Task: estimate the r²SCAN result for PdAg12Au3 [No. 123].
Answer: energy above hull 2 meV/atom, cohesive energy 3.11 eV/atom, states at Fermi level 0.25 per eV per atom, unenhanced Sommerfeld coefficient 9.3 mJ/(mol K²), density 12.07 g/cm³ and formation energy with spin-orbit coupling -0.062 eV/atom

Q: What does r²SCAN give for Ca2Pt3AuGe4 [P-4m2]?
A: The energy above hull is 21 meV/atom, the cohesive energy is 4.75 eV/atom, the states at Fermi level is 0.37 per eV per atom, the unenhanced Sommerfeld coefficient is 8.7 mJ/(mol K²), the density is 9.97 g/cm³ and the formation energy with spin-orbit coupling is -0.732 eV/atom.

Q: What does r²SCAN give for Tm2Cu2O5 [No. 33]?
A: The isochoric heat capacity (50 K) is 35.1 J/(mol K), the isochoric heat capacity (100 K) is 81.9 J/(mol K), the isochoric heat capacity (200 K) is 148.5 J/(mol K), the isochoric heat capacity (298 K) is 180.9 J/(mol K), the isochoric heat capacity (600 K) is 211.5 J/(mol K) and the isochoric heat capacity (1000 K) is 219.6 J/(mol K).

Q: What does r2SCAN, harmonic, at constant volume give for perovskite cadmium hafnate (CdHfO3)?
A: The harmonic heat capacity at 298 K by r2SCAN is 101.5 J/(mol K).

Q: What does PBEsol+DMFT give for Pt2Co3 [No. 166] (on the lattice of Pt2Cu3)?
A: The electronic heat capacity coefficient γ is 113.40 mJ/(mol K²).

Task: estimate the r2SCAN, quasi-harmonic to first order, at constant pressure, with the electrons' part, if any result for pyrite iridium dioxide (IrO2).
Answer: heat capacity at constant pressure at 300 K by r2SCAN 53.7 J/(mol K)
In experiments on IrO2 (P42/mnm), the heat capacity is 57.3 J/(mol K) (298 K).

Q: What does r2SCAN+U give for Ba3NiIr2O9 [No. 194]?
A: The energy above hull is 10 meV/atom, the states at Fermi level is 0.43 per eV per atom, the unenhanced Sommerfeld coefficient is 15.2 mJ/(mol K²), the density is 8.10 g/cm³ and the formation energy with spin-orbit coupling is -1.979 eV/atom.

Task: estimate the r²SCAN result for YSc5Ni2 [Cmcm].
Answer: energy above hull 93 meV/atom, cohesive energy 4.36 eV/atom, states at Fermi level 0.95 per eV per atom, unenhanced Sommerfeld coefficient 17.92 mJ/(mol K²) and density 4.08 g/cm³

Task: estimate the r²SCAN result for La2NiCuC [P4/mmm].
Answer: energy above hull 58 meV/atom, cohesive energy 5.01 eV/atom, states at Fermi level 0.83 per eV per atom, unenhanced Sommerfeld coefficient 9.75 mJ/(mol K²) and density 6.66 g/cm³

Task: estimate the PBEsol+DMFT result for MoSi3C4 [No. 25] (Pmm2 order).
Answer: electronic heat capacity coefficient γ 8.720 mJ/(mol K²)

Q: What does PBEsol+DMFT give for Ti3Rh [Pm-3n]?
A: The electronic heat capacity coefficient γ is 18.732 mJ/(mol K²).

Q: What does r²SCAN give for Ti6C2O [No. 136]?
A: The energy above hull is 4 meV/atom, the cohesive energy is 6.31 eV/atom, the states at Fermi level is 0.50 per eV per atom, the unenhanced Sommerfeld coefficient is 10.62 mJ/(mol K²) and the density is 4.73 g/cm³.

Q: What does r²SCAN give for B19 VPt?
A: The isochoric heat capacity (50 K) is 12.0 J/(mol K), the isochoric heat capacity (100 K) is 30.2 J/(mol K), the isochoric heat capacity (200 K) is 43.2 J/(mol K), the isochoric heat capacity (298 K) is 46.6 J/(mol K), the isochoric heat capacity (600 K) is 49.0 J/(mol K) and the isochoric heat capacity (1000 K) is 49.6 J/(mol K).

Task: estimate the PBEsol+DMFT result for the (001) surface of TaNb2Si6 [C222] (6.6 Å film).
Answer: electronic heat capacity coefficient γ 18.711 mJ/(mol K²)

Q: What does r2SCAN+rVV10 give for MnN2Se2 [No. 12]?
A: The vibrational entropy (50 K) is 28.5 J/(mol K), the vibrational entropy (100 K) is 74.5 J/(mol K), the vibrational entropy (200 K) is 141.0 J/(mol K), the vibrational entropy (298 K) is 184.0 J/(mol K), the vibrational entropy (600 K) is 263.5 J/(mol K) and the vibrational entropy (1000 K) is 323.5 J/(mol K).

Task: estimate the r2SCAN+rVV10 result for CaY4Sb5 [No. 71].
Answer: energy above hull 34 meV/atom, cohesive energy 4.66 eV/atom, states at Fermi level 0.26 per eV per atom, unenhanced Sommerfeld coefficient 6.0 mJ/(mol K²), density 5.56 g/cm³ and formation energy with spin-orbit coupling -1.313 eV/atom